r²SCAN+U predicts that monoclinic Mo2ReO8 [C2/m] has a largest atomic moment of 0.92 μB and a magnetisation of 0.00 T.